First-principles data

At the RPBE level, the (100) surface of GdNiSn2 [Pnma] shows an O adsorption energy (RPBE) of -1.68 eV, a C adsorption energy (RPBE) of 2.45 eV and a ΔE_C* − ΔE_O* (RPBE) of 4.13 eV.